Simulation summary

Calculations on InAl$_{4}$AsSbP$_{3}$ [Cm] with DFT (PBEsol) yield a cell volume of 468.7 Å³, a number of formula units Z of 2 and a volume per atom of 23.43 Å³.
Calculations on Heusler Rh$_{2}$CuSn [Fm-3m] with r2SCAN+rVV10 yield a cell volume (16 atoms) of 230.4 Å³.
Calculations on Ag$_{6}$MnCl$_{12}$ [R-3] with r2SCAN+rVV10 yield a conventional cell volume (hexagonal axes) of 1272 Å³ and a number of atoms in the cell of 57.
Calculations on NiPt$_{3}$Ge$_{2}$ [Pmc2$_{1}$] with HSE06 hybrid DFT yield a conventional cell volume (12 atoms) of 177.8 Å³.
With PET-OMAD-S (machine-learned potential), we obtain for CuAlSe$_{2}$ [Fdd2] a volume of the unit cell (32 atoms) of 681.3 Å³.
Calculations on wurtzite CdS [P6$_{3}$mc] with PET-OMat-S (machine-learned potential) yield a cell volume V of 104.7 Å³ and a number of formula units Z of 2.
Calculations on GdFe$_{2}$Si$_{2}$ [I4/mmm] with r2SCAN meta-GGA yield a unit-cell volume of 157.8 Å³ and a number of formula units Z of 2.
Calculations on Rb5K4Pt2C4I5 [C2] with r2SCAN+rVV10 yield a unit cell volume of 1478 Å³, a number of atoms in the cell of 40 and a volume per atom of 36.96 Å³.
With r2SCAN meta-GGA, we obtain for PaCoAsH$_{2}$ [P-6m2] a cell volume (5 atoms) of 58.95 Å³.
With DFT (PBE), we obtain for ZrPdAuZn [F-43m] a conventional cell volume (16 atoms) of 279.0 Å³.
Calculations on Au$_{2}$BiCl [R3m] with PBEsol+D4 (remark: doubtful: it relaxed to a cell whose proportions differ from the given one's by over 8%) yield a cell volume (hexagonal axes, 12 atoms) of 287.2 Å³.
Calculations on Ba$_{3}$Ce$_{2}$NpN$_{6}$ [C2/m] with r2SCAN meta-GGA yield a unit cell volume (Z = 2) of 435.8 Å³ and a volume per atom of 18.16 Å³.